DFT results

PBEsol+DMFT run on ZrIr2Pd (P4/mmm) finished: linear specific heat coefficient γ = 6.736 mJ/(mol K²)
PBEsol+DMFT run on YCoC2 (Amm2) finished: linear specific heat coefficient γ = 4.712 mJ/(mol K²)
PBEsol+DMFT run on ε-TiO, biaxially strained by +3% in the (0001) plane finished: linear specific heat coefficient γ = 0.718 mJ/(mol K²)
PBEsol+DMFT run on NbRhCo2Ni2 (Imm2) finished: linear specific heat coefficient γ = 61.50 mJ/(mol K²)
PBEsol+DMFT run on TiIrRhSn (I-4m2) finished: linear specific heat coefficient γ = 3.008 mJ/(mol K²)
PBEsol+DMFT run on Zr2CoNiPb2 (P-4m2) finished: linear specific heat coefficient γ = 27.684 mJ/(mol K²)
PBEsol+DMFT run on Ta3W2Nb (P4/mmm) finished: linear specific heat coefficient γ = 14.124 mJ/(mol K²)
PBEsol+DMFT run on K2Na2CuPdS4 (Cm) finished: linear specific heat coefficient γ = 7.45 mJ/(mol K²)
PBEsol+DMFT run on TiCoGa2 (Cmcm) finished: linear specific heat coefficient γ = 5.908 mJ/(mol K²)
PBEsol+DMFT run on BaMnRuP2 (I-4m2) finished: linear specific heat coefficient γ = 24.105 mJ/(mol K²)
PBEsol+DMFT run on NiPdZn10 (Imm2), +2.25% axial strain in the [010] direction finished: linear specific heat coefficient γ = 8.64 mJ/(mol K²)
PBEsol+DMFT run on AlNb2C2 (Immm) finished: linear specific heat coefficient γ = 5.645 mJ/(mol K²)